Simulation summary

| Formula | Symmetry | Case | Method | Remark | Result |
|---|---|---|---|---|---|
| monoclinic CoPt3Ni2Al6 | C2/m | Cd on the Al site (Cd_Al) (next to 2 Co, 2 Ni and 4 Pt), 1 in 12 | BEEF-vdW | not the ground state | mean density of states in a window of roughly ±0.4 eV centred on E_F 0.411 states/eV per atom; spin polarization near the Fermi level -12.27 %; total magnetization of the cell 2.295 μ_B; maximum spin magnetic moment on a single atom 1.030 μ_B |
| TiV3 | P4/nmm | - | DFT (LDA) | - | mean density of states in a window of roughly ±0.4 eV centred on E_F 1.705 states/eV per atom |
| monoclinic CsPd2F5 | C2/m | neutral He at an interstitial site (He_i), 32-atom cell | DFT (PBEsol) | doubtful: it relaxed to a cell whose proportions differ from the given one's by over 8% | mean density of states in a window of roughly ±0.4 eV centred on E_F 0.406 states/eV per atom |
| tetragonal LaRhGa6 | P4/mmm | neutral Ar at an interstitial site (Ar_i), 32-atom cell | hybrid DFT (HSE06) | - | mean density of states in a window of roughly ±0.4 eV centred on E_F 0.240 states/eV per atom |